Computed values

Within r²SCAN, CsKC8N6 [Cm] (remark: doubtful: two programs disagree under PBEsol) is found to have a conventional cell volume of 655.3 Å³, a number of formula units Z of 2 and a volume per atom of 20.48 Å³.

greenockite (CdS) was studied in HSE, where its conventional cell volume (Z = 2) equals 102.1 Å³.

FeIn2O4 [I4_1/amd] was studied in r2SCAN+U, where its conventional cell volume equals 363.7 Å³, its number of formula units Z equals 4 and its volume per atom equals 12.99 Å³.

SnPb4SSe4 [I4mm] was studied in rev-vdW-DF2, where its conventional cell volume (20 atoms) equals 568.1 Å³.